{"formula": "BaSrCa2Pt", "sg": "P4/mmm", "xc": "r²SCAN", "mean Bader charge (Ba) [e]": 0.84, "mean Bader charge (Sr) [e]": -0.15, "mean Bader charge (Ca) [e]": 1.00, "mean Bader charge (Pt) [e]": -2.69}
{"formula": "La12Cu5In", "sg": "Immm", "xc": "r²SCAN", "mean Bader charge (La) [e]": 0.75, "mean Bader charge (Cu) [e]": -1.43, "mean Bader charge (In) [e]": -1.89}
{"formula": "PdSe4S2Br2", "sg": "P-1", "xc": "r2SCAN+rVV10", "mean Bader charge (Pd) [e]": 0.36, "mean Bader charge (Se) [e]": 0.22, "mean Bader charge (S) [e]": -0.21, "mean Bader charge (Br) [e]": -0.41}
{"formula": "Ta4Nb2Si3C3", "sg": "C2/c", "xc": "r²SCAN", "mean Bader charge (Ta) [e]": 1.47, "mean Bader charge (Nb) [e]": 1.34, "mean Bader charge (Si) [e]": -0.94, "mean Bader charge (C) [e]": -1.92}
{"formula": "CaPuO2Br", "sg": "P21/m", "xc": "r2SCAN+U", "mean Bader charge (Ca) [e]": 1.57, "mean Bader charge (Pu) [e]": 2.00, "mean Bader charge (O) [e]": -1.38, "mean Bader charge (Br) [e]": -0.82}
{"formula": "C6H2Cl3OTl", "sg": "C2/c", "xc": "r2SCAN+rVV10", "mean Bader charge (Tl) [e]": 0.77, "mean Bader charge (H) [e]": 0.11, "mean Bader charge (C) [e]": 0.18, "mean Bader charge (O) [e]": -1.25, "mean Bader charge (Cl) [e]": -0.27}
{"formula": "Yb3Ir3Ga8", "sg": "Immm", "xc": "r²SCAN", "mean Bader charge (Yb) [e]": 1.45, "mean Bader charge (Ir) [e]": -1.21, "mean Bader charge (Ga) [e]": -0.09}
{"formula": "breathing pyrochlore LiInCr4S8", "xc": "r²SCAN", "mean Bader charge (Li) [e]": 0.88, "mean Bader charge (In) [e]": 1.37, "mean Bader charge (Cr) [e]": 1.42, "mean Bader charge (S) [e]": -0.99}
{"formula": "TiNiRhPt", "sg": "Pmmm", "xc": "r²SCAN", "mean Bader charge (Ti) [e]": 1.59, "mean Bader charge (Ni) [e]": -0.02, "mean Bader charge (Rh) [e]": -0.56, "mean Bader charge (Pt) [e]": -1.01}
{"formula": "AmMoN3", "sg": "C2/c", "xc": "r²SCAN", "mean Bader charge (Am) [e]": 1.93, "mean Bader charge (Mo) [e]": 2.21, "mean Bader charge (N) [e]": -1.38}
{"formula": "Li5NIBr", "sg": "Imm2", "xc": "r²SCAN", "mean Bader charge (Li) [e]": 0.88, "mean Bader charge (N) [e]": -2.49, "mean Bader charge (I) [e]": -0.94, "mean Bader charge (Br) [e]": -0.95}
{"formula": "MgRuF6", "sg": "P-31c", "xc": "r²SCAN", "mean Bader charge (Mg) [e]": 1.81, "mean Bader charge (Ru) [e]": 2.26, "mean Bader charge (F) [e]": -0.68}
{"formula": "Y13Co2", "sg": "P-1", "xc": "r²SCAN", "mean Bader charge (Y) [e]": 0.53, "mean Bader charge (Co) [e]": -3.08}
{"formula": "MnGaMoO6", "sg": "P42nm", "xc": "r2SCAN+U", "mean Bader charge (Mn) [e]": 2.05, "mean Bader charge (Ga) [e]": 2.05, "mean Bader charge (Mo) [e]": 2.72, "mean Bader charge (O) [e]": -1.14}
{"formula": "Ta4GeB", "sg": "P4/mcc", "xc": "r²SCAN", "mean Bader charge (Ta) [e]": 0.68, "mean Bader charge (Ge) [e]": -1.17, "mean Bader charge (B) [e]": -1.55}
{"formula": "Sr2PtAu", "sg": "P21/m", "xc": "r²SCAN", "mean Bader charge (Sr) [e]": 1.36, "mean Bader charge (Pt) [e]": -1.55, "mean Bader charge (Au) [e]": -1.18}